Task: estimate the LDA result for Al1 Co1 W1 in No. 151.
Answer: unit cell volume 115.8 Å³, number of atoms in the cell 9 and volume per atom 12.86 Å³